Simulation summary

Calculations on the (210) face of ordered RhIn0.5Ga0.5 (Fm-3m) with r²SCAN+rVV10 yield a work function of 4.5 eV.
With DFT (r2SCAN), we obtain for a (001) film of ZrIr2Si (about 10 Å thick (on the ordered crystal's own axes), with Co for the outermost Ir) (remark: doubtful) a work function of 3.9 eV.
Calculations on the (010) surface of Mn2Rh3Ge (Cmmm) (19.2 Å film) with hybrid DFT (HSE06) yield a work function of 4.5 eV.
Calculations on the (100) face of TiV3 (P4/nmm) (8.9-Å-thick slab) with DFT-LDA yield a work function of 3.8 eV.
With DFT (r2SCAN), we obtain for the (01-15) surface of Ti3N2 (R-3c) a work function of 3.2 eV.
With DFT (r2SCAN), we obtain for the (100) face of CoGa3 (P42/mnm) (terminated by 2 Ga, with CoGa2 beneath) a work function of 4.7 eV.
With DFT (r2SCAN), we obtain for the (001) surface of Pd5HgSe (P4/mmm) (ending in half a plane of Se over 2 Pd) a work function of 5.2 eV.
Calculations on the (10-13) face of Ti9S28 (P321) with r²SCAN+rVV10 yield a work function of 5.5 eV.